Calculated properties

* BaGa2ZrCl8 (space group P2/m): r2SCAN+rVV10 hole density of states mass 1.4 m_e, effective density of valence states at 300 K 4.3e+19 per cm³, distance to the next valence band 0.49 eV